DFT results

r²SCAN run on GdSc(BO3)2 (R-3, rhombohedral), 155Gd Mössbauer spectrum finished: Gd isomer shift relative to the SmPd3 source = 0.52 mm/s, Mössbauer quadrupole coupling of gadolinium = -4.48 mm/s, electric field gradient V_zz at Gd = -10.2 ×10²¹ V/m², asymmetry parameter η of the Gd EFG tensor = 0.00
r²SCAN run on Gd2HfS5 (Pnma, orthorhombic), 155Gd Mössbauer spectrum finished: Gd isomer shift relative to the SmPd3 source = 0.61 mm/s, Mössbauer quadrupole coupling of gadolinium = 3.41 mm/s, electric field gradient V_zz at Gd = 7.74 ×10²¹ V/m², asymmetry parameter η of the Gd EFG tensor = 0.57
r²SCAN run on NH4GdP4O12 (C2/c, monoclinic), 155Gd Mössbauer spectrum finished: Gd isomer shift relative to the SmPd3 source = 0.61 mm/s, Mössbauer quadrupole coupling of gadolinium = -2.08 mm/s, electric field gradient V_zz at Gd = -4.73 ×10²¹ V/m², asymmetry parameter η of the Gd EFG tensor = 0.96
r²SCAN+rVV10 run on GdAsTe (Pnma, orthorhombic), 155Gd Mössbauer spectrum finished: Gd isomer shift relative to the SmPd3 source = 0.60 mm/s, Mössbauer quadrupole coupling of gadolinium = -0.55 mm/s, electric field gradient V_zz at Gd = -1.26 ×10²¹ V/m², asymmetry parameter η of the Gd EFG tensor = 0.31
r²SCAN run on Gd2FeCoSi2 (P-4m2, tetragonal), 155Gd Mössbauer spectrum finished: Gd isomer shift relative to the SmPd3 source = 0.36 mm/s, Mössbauer quadrupole coupling of gadolinium = -1.33 mm/s, electric field gradient V_zz at Gd = -3.03 ×10²¹ V/m², asymmetry parameter η of the Gd EFG tensor = 0.71
r²SCAN run on Ra2GdPaO6 (Fm-3m, cubic), 155Gd Mössbauer spectrum finished: Gd isomer shift relative to the SmPd3 source = 0.44 mm/s, Mössbauer quadrupole coupling of gadolinium = 0.00 mm/s
r²SCAN+rVV10 run on K3GdP2S8 (P21), 155Gd Mössbauer spectrum finished: Gd isomer shift relative to the SmPd3 source = 0.58 mm/s, Mössbauer quadrupole coupling of gadolinium = -4.80 mm/s, electric field gradient V_zz at Gd = -10.9 ×10²¹ V/m², asymmetry parameter η of the Gd EFG tensor = 0.15
r²SCAN+rVV10 run on RbGdMnTe3 (Cmcm, orthorhombic), 155Gd Mössbauer spectrum finished: Gd isomer shift relative to the SmPd3 source = 0.54 mm/s, Mössbauer quadrupole coupling of gadolinium = 2.41 mm/s, electric field gradient V_zz at Gd = 5.49 ×10²¹ V/m², asymmetry parameter η of the Gd EFG tensor = 0.06